Computed values

KMg4Sb3 (potassium magnesium antimonide) (P4/mmm) by PBEsol → volume of the conventional unit cell 239.8 Å³, number of atoms in the cell 8, volume per atom 29.97 Å³
RbPO3 (P21/c) by HSE06 → unit cell volume 342.7 Å³, number of formula units Z 4
dhcp Co by vdW-DF-cx → unit cell volume 42.08 Å³, number of atoms in the cell 4
BiMg2MnO6 (bismuth magnesium manganese oxide) (R3) by r²SCAN → conventional cell volume (hexagonal axes, 30 atoms) 330.0 Å³
Cu3O2 (I41/amd) by r2SCAN+U → unit cell volume (Z = 8) 466.8 Å³
LaCuTeS (P21/c) by r²SCAN → conventional cell volume 380.0 Å³, number of formula units Z 4, volume per atom 23.75 Å³
Mn2Be3Ge (manganese beryllium germanide) (P63/mmc) by r²SCAN → unit cell volume 126.7 Å³, number of atoms in the cell 12
SrB2Se4 (Cc) by r²SCAN → cell volume (28 atoms) 660.8 Å³
Cd2Hg3Se5 (cadmium mercury selenide) (R3m) by SG4 → volume of the unit cell (hexagonal axes) 861.3 Å³, number of formula units Z 3
SnGe (tin germanide) (P2) by PBE → unit cell volume 294.1 Å³, number of formula units Z 6
MoPd3 intermetallic (P63/mmc) by PBEsol → conventional cell volume (8 atoms) 116.6 Å³
Hf2Ir2CoNiAlGa (I212121) by PBEsol → unit cell volume 466.2 Å³, number of formula units Z 4
LiPrSn intermetallic (F-43m) by r²SCAN → cell volume V 310.7 Å³, number of formula units Z 4
Fr2PbCl4 (francium lead chloride) (I4/mmm) by r²SCAN → unit-cell volume 569.1 Å³, number of atoms in the cell 14, volume per atom 40.65 Å³
Li4CuHgO4 (lithium copper mercury oxide) (Pmm2) by r²SCAN → unit cell volume (Z = 1) 112.7 Å³, volume per atom 11.27 Å³
Cu2InGaO4 (copper indium gallium oxide) (C2/m) by PBEsol → unit cell volume 196.1 Å³, number of formula units Z 2, volume per atom 12.26 Å³
In2TeSe (Cm) by PET-OMat-S+D3(BJ) (machine-learned potential) → unit cell volume 774.3 Å³, number of formula units Z 6
CeAl2PuO6 (I-42m) by r2SCAN+U → volume of the conventional unit cell (Z = 2) 213.2 Å³, volume per atom 10.66 Å³
Cs2NaCrF6 (R-3m) by r2SCAN+U → cell volume V (hexagonal axes, Z = 6) 1018 Å³
MnTi2SnO6 (R3) by SevenNet-0 (machine-learned potential) → cell volume (hexagonal axes) 365.8 Å³, number of atoms in the cell 30
SrCa2Zr3N6 (strontium calcium zirconium nitride) (C2/m) by vdW-DF2 → cell volume V 349.3 Å³, number of formula units Z 2, volume per atom 14.55 Å³
LiCu8 intermetallic (C2/m) by r²SCAN → unit cell volume 206.7 Å³, number of atoms in the cell 18
Cs2ZrBr3I3 (R3m) by WC → cell volume V (hexagonal axes) 1050 Å³, number of formula units Z 3, volume per atom 38.89 Å³
Li2PrIrH8 (P-3m1) by r²SCAN → unit cell volume 109.8 Å³, number of formula units Z 1, volume per atom 9.150 Å³